r2SCAN gives Y₈C₃NS₄ (R-3m, no. 166) a maximum phonon energy of 64 meV.

r2SCAN+rVV10 gives C₁₄H₁₈N₄O₁₂Zn (P-1, no. 2) a stiffness matrix element C11 of 38.5 GPa, a stiffness matrix element C12 of 20.7 GPa, a stiffness matrix element C13 of 16.7 GPa, a stiffness matrix element C22 of 37.1 GPa, a stiffness matrix element C23 of 12.9 GPa and a stiffness matrix element C33 of 23.2 GPa.

r2SCAN with spin–orbit coupling gives Ga₂ZnCoBa (P4/mmm, no. 123) a magnetization due to electron spin of 0.10 T.

r2SCAN predicts that CrMoP₂ (P6₃/mmc, no. 194) has an electric field gradient Vzz at Mo of -3.71 ×10²¹ V/m², an asymmetry parameter of the electric field gradient at Mo of 0.09, a Mo quadrupolar coupling constant CQ (absolute value) of 1.97 MHz, a frequency of the uppermost Mo NQR line of 0.591 MHz, an electric field gradient Vzz at Cr of -3.06 ×10²¹ V/m² and an asymmetry parameter of the electric field gradient at Cr of 0.35.

r2SCAN with HSE06 band edges predicts that the oxygen vacancy (VO) in Zn₂Sr₂O₂SeS (P3m1, no. 156) (crystallographic site 1c: x/a = 2/3, y/b = 1/3, z/c = 0.94) (remark: further charges may be stable) has a zero-phonon line for hole capture in charge state 0 of 1.56 eV, a Franck–Condon shift for hole capture at charge 0 of 0.73 eV, a mean phonon energy ħω for hole capture at q = 0 of 23 meV, a lower limit on the Huang–Rhys factor for hole capture by a center of charge 0 of 32.5, a classical barrier for nonradiative hole capture in charge state 0 of 0.23 eV and a peak photon energy emitted if hole capture by the 0 charge state is radiative of 0.83 eV.

r2SCAN gives MnFeN2 (P-4m2) a site magnetic moment (max.) of 3.21 μB, a saturation magnetic polarisation Js of 0.27 T and a magnitude of the spin polarisation P at the Fermi energy of 86 %.

r2SCAN+U predicts that GaIn₂MnO₆ (P1, no. 1) has a mean Bader charge on manganese atoms of 1.83 e, a mean Bader charge on indium atoms of 1.96 e, a mean Bader charge on gallium atoms of 1.99 e and a mean Bader charge on oxygen atoms of -1.29 e.

r2SCAN predicts that PdNi₂ (I4/mmm, no. 139) has an electronic DOS at the Fermi energy of 1.00 per eV per atom.

PET-OMAD-S (machine-learned potential) predicts that BeAg2I3Br (Cm) has a ΔHf of -0.54 eV/atom.

r2SCAN+rVV10 with HSE06 band edges gives Fddd Ag₂SeO₄(001) contacted by Fm-3m YSb(100) (remark: this method failed a lab check: a barrier's change between two metals on one substrate) an electron injection barrier of 0.194 eV and a hole injection barrier of 1.84 eV.

r2SCAN+rVV10 predicts that a P2₁/c Ba₃As₁₄(001)/Pca2₁ HfO₂(100) stack has an interfacial work of separation of 0.318 J/m², a closest atomic contact across the interface of 2.61 angstrom and an interface dipole of -0.717 eV.

r2SCAN gives YDyNa₂S₄ (P2/m, no. 10) a volume of 22.6 Å³ per atom.